Calculated properties

rubidium thallium oxide (RbTlO2) (R3m) by DFT-r2SCAN → unit cell volume (hexagonal axes) 203.7 Å³, number of atoms in the cell 12, volume per atom 16.97 Å³
gadolinium tungsten oxide (Gd2WO6) (P2_12_12_1) by r2SCAN+rVV10 → cell volume 479.2 Å³, number of formula units Z 4, volume per atom 13.31 Å³